Simulation summary

formula, space group, theory, result
Cs2GeS4, C2/m, r²SCAN+rVV10, root-mean-square displacement of Cs along one axis at 0 K 0.050 angstrom; root-mean-square displacement of Ge along one axis at 0 K 0.046 angstrom; root-mean-square displacement of S along one axis at 0 K 0.061 angstrom
LaO, Fddd, r²SCAN+rVV10, root-mean-square displacement of La along one axis at 0 K 0.036 angstrom; root-mean-square displacement of O along one axis at 0 K 0.061 angstrom
beta-BaCu2S2, -, r²SCAN, root-mean-square displacement of Ba along one axis at 0 K 0.042 angstrom; root-mean-square displacement of Cu along one axis at 0 K 0.056 angstrom; root-mean-square displacement of S along one axis at 0 K 0.052 angstrom
Sr3As2, Pnma, r²SCAN+rVV10, root-mean-square displacement of Sr along one axis at 0 K 0.045 angstrom; root-mean-square displacement of As along one axis at 0 K 0.046 angstrom